At the r²SCAN level, LiInS2 in No. 33 shows an average LO phonon energy of 42 meV.
According to GGA-PBEsol, Np2NSb in R-3m has a heat of formation of -0.41 eV atom⁻¹.
At the r²SCAN level, Pd12Pt3Al in No. 123 shows a partial DOS of Pd 4d states at E_F per eV and Pd atom of 1.36, a partial DOS of Pt 5d states at E_F per eV and Pt atom of 1.65 and a partial DOS of Al 3p states at E_F per eV and Al atom of 0.15.
At the r²SCAN level, Ti5Mn4Fe in No. 123 shows a μ_Fe of 1.55 μB.